At the r2SCAN meta-GGA level, orthorhombic TaCoIr (Pmmm) (periodic 1/1 multilayer) shows an average distance from Co to its 12 nearest neighbors of 2.692 Å.